First-principles data

[PBEsol] B2 ScAg (Pm-3m): unit-cell volume = 38.70 Å³, number of atoms in the cell = 2
[r2SCAN] NaNi12Zn2In25 (P2): unit-cell volume (40 atoms) = 762.8 Å³
[r2SCAN+rVV10] VPd (P2/m): unit-cell volume (2 atoms) = 27.48 Å³, volume per atom = 13.74 Å³
[r2SCAN] Ca4Mg3Ga (P4/mmm): unit-cell volume (8 atoms) = 234.4 Å³
[r2SCAN] lithium orthoniobate (Li3NbO4) (I-42m): unit-cell volume = 181.1 Å³, number of formula units Z = 2
[SCAN+rVV10] PoAlGaTe4 (I-4): unit-cell volume = 449.9 Å³, number of formula units Z = 2
[PBEsol] FeCdSn2SbAs3 (Cm) (remark: not the ground state): unit-cell volume = 432.3 Å³, number of atoms in the cell = 16
[PW91] Pb4SSeTe2 (P2/m): unit-cell volume = 253.6 Å³, number of formula units Z = 1, volume per atom = 31.70 Å³
[PBEsol] silicon carbide (SiC) (P-6m2): unit-cell volume (Z = 1) = 17.86 Å³, volume per atom = 8.929 Å³
[MACE-MPA-0 (machine-learned potential)] Hf2ZrC2N (P3m1): unit-cell volume (6 atoms) = 74.40 Å³, volume per atom = 12.40 Å³
[HSE06] Pd2Ge3 (P63/mmc): unit-cell volume = 174.9 Å³, number of atoms in the cell = 10
[PET-OMAD-S+D3(BJ) (machine-learned potential)] Li2SbBiO6 (R3): unit-cell volume (hexagonal axes) = 342.8 Å³, number of formula units Z = 3, volume per atom = 11.43 Å³
[r2SCAN] KH3N3C3O3Cl (R3m): unit-cell volume (hexagonal axes, 42 atoms) = 672.7 Å³
[r2SCAN+D4] alumina trihydrate (Al(OH)3) (P1): unit-cell volume (Z = 2) = 103.3 Å³
[HSE06] CsKSe (Pnma): unit-cell volume = 471.1 Å³, number of formula units Z = 4
[LDA] IrAl (R-3m): unit-cell volume (hexagonal axes) = 82.08 Å³, number of formula units Z = 3
[HSE06] MoTi8 (I4/mmm): unit-cell volume (18 atoms) = 306.9 Å³
[HSE06] MgSn5 (P-62m): unit-cell volume = 155.6 Å³, number of formula units Z = 1
[PBEsol] GaScIn2N4 (C2/m): unit-cell volume (16 atoms) = 183.4 Å³
[SevenNet-l3i5 (machine-learned potential)] Ba3Zr2Nb2O12 (R-3m): unit-cell volume (hexagonal axes) = 862.0 Å³, number of formula units Z = 3, volume per atom = 15.12 Å³
[r2SCAN] PbFeO(BO3) (Pnma): unit-cell volume (28 atoms) = 353.9 Å³, volume per atom = 12.64 Å³
[r2SCAN] Ca2Cu2Ge3 (Cmcm): unit-cell volume (Z = 4) = 528.6 Å³
[r2SCAN] Sr3Cu4Al2 (C2/m): unit-cell volume = 410.0 Å³, number of formula units Z = 2
[LDA] CdGeO3 ilmenite (R-3): unit-cell volume (hexagonal axes) = 329.1 Å³, number of formula units Z = 6, volume per atom = 10.97 Å³